DFT results

According to r2SCAN, Nb$_3$W$_2$ [No. 166] has a volume of the conventional unit cell (hexagonal axes, 15 atoms) of 255.8 Å³.

At the PBE level, CsSc$_4$Ru$_2$Te$_2$ [No. 123] shows a volume of the conventional unit cell (9 atoms) of 247.6 Å³.

At the HSE06 level, KDyO2 [#166] shows a volume of the conventional unit cell (hexagonal axes, 12 atoms) of 192.6 Å³.

At the rev-vdW-DF2 level, B2 AlRu [Pm-3m] shows a volume of the conventional unit cell of 26.75 Å³ and a number of atoms in the cell of 2.

According to B3LYP, Li2O [Fm-3m] has a volume of the conventional unit cell of 96.24 Å³ and a number of atoms in the cell of 12.

At the SevenNet-0 (machine-learned potential) level, NaRbSeO$_4$ [No. 82] shows a volume of the conventional unit cell of 315.9 Å³, a number of formula units Z of 2 and a volume per atom of 22.56 Å³.

At the MS2 level, MgHfIrZn [No. 216] shows a volume of the conventional unit cell of 260.2 Å³ and a number of formula units Z of 4.

At the PET-OMat-S (machine-learned potential) level, CuNi$_2$InSb [No. 156] shows a volume of the conventional unit cell (Z = 1) of 81.13 Å³.

According to PET-OMAD-S (machine-learned potential), SnGeTe2 [R-3m] has a volume of the conventional unit cell (hexagonal axes) of 676.7 Å³ and a number of atoms in the cell of 24.

At the r2SCAN level, Mg$_2$CdZn$_2$S$_5$ [No. 119] shows a volume of the conventional unit cell (20 atoms) of 437.6 Å³.

At the OFR2 level, Ta$_4$Ge$_3$P [No. 5] shows a volume of the conventional unit cell of 272.7 Å³ and a number of formula units Z of 2.

According to r2SCAN, BaGeV$_2$O$_8$ [No. 164] has a volume of the conventional unit cell (Z = 1) of 181.0 Å³.

According to PBEsol, CsLuSSe [R3m] has a volume of the conventional unit cell (hexagonal axes) of 341.7 Å³ and a number of atoms in the cell of 12.

At the r2SCAN+rVV10 level, LiCuAl$_2$Te$_4$ [No. 82] shows a volume of the conventional unit cell of 449.9 Å³ and a number of atoms in the cell of 16.

At the r2SCAN+rVV10 level, La3CrN5 [I4/mcm] shows a volume of the conventional unit cell (36 atoms) of 526.3 Å³.

According to GFN1-xTB (tight binding), CuAu-ordered InGaP$_2$ has a volume of the conventional unit cell of 96.30 Å³, a number of formula units Z of 1 and a volume per atom of 24.08 Å³.

At the rev-vdW-DF2 level, Bi$_2$Se$_2$S [No. 165] shows a volume of the conventional unit cell (Z = 14) of 2053 Å³ and a volume per atom of 29.33 Å³.

According to r2SCAN, CaSnN2 [#166] has a volume of the conventional unit cell (hexagonal axes) of 156.7 Å³, a number of atoms in the cell of 12 and a volume per atom of 13.06 Å³.

According to r2SCAN+rVV10, C$_7$H$_5$F$_2$NO$_2$ [No. 19] has a volume of the conventional unit cell of 658.2 Å³ and a number of formula units Z of 4.

At the r2SCAN+rVV10 level, RbBaMg$_3$As$_3$ [No. 129] shows a volume of the conventional unit cell of 422.6 Å³ and a number of atoms in the cell of 16.

According to r2SCAN+U, CuFe(PO$_4$)$_2$ [No. 1] has a volume of the conventional unit cell (36 atoms) of 423.7 Å³.

At the HSE06 level, B3P2Sb [P-4m2] shows a volume of the conventional unit cell of 162.1 Å³, a number of formula units Z of 2 and a volume per atom of 13.51 Å³.

According to r2SCAN, SrCaBiI [R3m] has a volume of the conventional unit cell (hexagonal axes) of 464.7 Å³, a number of atoms in the cell of 12 and a volume per atom of 38.72 Å³.

At the r2SCAN+rVV10 level, SrHg$_2$ [No. 191] shows a volume of the conventional unit cell of 83.25 Å³, a number of formula units Z of 1 and a volume per atom of 27.75 Å³.

At the MACE-MPA-0 (machine-learned potential) level, MgZnO$_2$ [No. 166] shows a volume of the conventional unit cell (hexagonal axes) of 118.8 Å³ and a number of formula units Z of 3.

At the r2SCAN+rVV10 level, Tl2CaGeCl6 [R-3] shows a volume of the conventional unit cell (hexagonal axes, 30 atoms) of 845.4 Å³ and a volume per atom of 28.18 Å³.

At the MACE-MPA-0 (machine-learned potential) level, Ba$_2$SrHf$_3$O$_9$ [No. 123] shows a volume of the conventional unit cell (15 atoms) of 219.6 Å³.

At the r2SCAN level, Cs$_3$RbCd$_2$Sn$_2$ [No. 6] shows a volume of the conventional unit cell of 365.4 Å³, a number of formula units Z of 1 and a volume per atom of 45.67 Å³.

According to r2SCAN+rVV10, Rb$_3$AgHg$_2$Cl$_9$ [No. 164] has a volume of the conventional unit cell (Z = 1) of 416.7 Å³ and a volume per atom of 27.78 Å³.

At the PBE level, WAg [No. 65] shows a volume of the conventional unit cell (Z = 2) of 67.36 Å³.

At the PET-OMAD-S (machine-learned potential) level, Pb$_4$SnSeTe$_4$ [No. 160] shows a volume of the conventional unit cell (hexagonal axes, Z = 3) of 957.5 Å³.

According to PBE, Cs$_2$BaEuBr$_6$ [No. 14] has a volume of the conventional unit cell of 884.0 Å³ and a number of atoms in the cell of 20.